First-principles data

Within r²SCAN, scheelite lanthanum orthoniobate (300 K) is found to have a 3rd-order/2nd-order force ratio in percent for thermal displacements with classical statistics of 15, a percentage of the inverse lifetime of heat-carrying phonons due to four-phonon collisions of 4 and a percentage contribution of tunneling to thermal conductivity of 14.

Within r2SCAN+rVV10, BaGe2As2 (space group P42mc) (at 300 K) is found to have a 3rd-order/2nd-order force ratio in percent for thermal displacements with classical statistics of 19, a percentage of the inverse lifetime of heat-carrying phonons due to four-phonon collisions of 6 and a percentage contribution of tunneling to thermal conductivity of 8.